Simulation summary

YRh3B2 [#191] was studied in r2SCAN, where its volume equals 13 Å³ per atom.

K4ZnSb2 [#166] was studied in HSE06, where its computed least direct gap equals 1.57 eV.

beta-Sn was studied in GFN1-xTB (tight binding), where its lowest optical phonon at the zone centre (negative if imaginary) equals -57.52 cm⁻¹.

Within r2SCAN, BaPdF4 [#140] is found to have a bulk modulus of 62 GPa.

Within PBEsol, L21 YAu2In (remark: without LO-TO splitting) is found to have a highest zone-center phonon of 152 cm⁻¹.

Within r2SCAN, RbLi3F4 [P-62c] is found to have a volume of 15 Å³ per atom.

Within LAK, ordered AlP0.5Sb0.5 [#115] (+1.5% strain applied along the [001] axis) is found to have a volume of 26 Å³ per atom.

Within r2SCAN+U, LiCo2CrO4 [#15] is found to have a largest atomic moment of 2.60 μB, a magnetisation of 1.43 T and a lead of parallel spins over the best other order of 9 meV per magnetic atom.